Simulation summary

At the r2SCAN+D3(BJ) level, PdGe2TeS4Se (P1) (on the lattice of PdPt2TeS4Se) shows a density of states within about 0.2 eV of the Fermi level of 0.167 states/eV per atom.

According to r2SCAN+U, Cd2PuO5 (Cmcm) has a magnetic moment of 0.00 μB/atom.

At the r2SCAN+rVV10 level, Y8BiAs3Te4 (R-3m) shows a states at the Fermi level of 0.37 per eV per atom.

According to r2SCAN+SOC, the (110) surface of Y3Te2Se (I4/mmm) (8.9 Å film) has a density of states within about 0.2 eV of the Fermi level of 0.524 states/eV per atom.

At the r2SCAN with HSE06 band edges level, a Cd vacancy defect in BiCdS2Br (C2/m) (Wyckoff position 2a (0, 0, 0)) (remark: further charges may be stable) shows a transition level above valence band (+4/+2) of 0.51 eV, a transition level below conduction band (+4/+2) of 2.07 eV, a transition level above valence band (+2/-2) of 0.93 eV and a transition level below conduction band (+2/-2) of 1.65 eV.

At the r2SCAN+rVV10 level, Cs2CuI2Br4 (I4/mmm) shows a nearest neighbours (Cu–Br) of 2.42 Å, a nearest neighbours (I–I) of 2.75 Å and a nearest neighbours (Cs–Br) of 3.77 Å.

According to DD-r2SCANH with spin-orbit coupling, LaBi2O4I (P4/mmm) has a theoretical band gap of 2.08 eV.

According to r²SCAN, Yb2FeAl3 (R-3m) has a states at Fermi level with spin-orbit coupling of 1.52 per eV per atom.

At the GGA-PBEsol level, TlPF6 (R-3m) (-0.8% biaxial strain in the (0001) plane) (remark: without LO-TO splitting) shows a highest zone-center phonon of 782 cm-1.

At the r²SCAN level, the (001) surface of Al4GeO8 (C2/m) (ending in O over Al) shows a surface energy of 1.74 J/m2.

According to r2SCANh, blue bronze K3Mo10O30 has a Debye temperature of 394 K. Experimentally, K0.30MoO3 (alloy, C2/m) has a Debye temperature of 320 K (calorimetric, low-temperature specific heat).

At the r2SCAN+rVV10 level, C6H4Ag2N4 (P2_1/c) shows an exfoliation energy of 22.6 meV/Å², an exfoliation energy of 79 meV/atom, a layer ionisation energy of 5.19 eV, a layer electron affinity of 1.55 eV and a layer thickness between outermost nuclei of 1.86 Å.